Calculated properties

r2SCAN meta-GGA predicts that LuCo₂Zn₄ in I4/mmm has a unit cell volume (14 atoms) of 199.6 Å³.
PET-OMat-S (machine-learned potential) gives zincblende CdS a unit cell volume (8 atoms) of 209.2 Å³.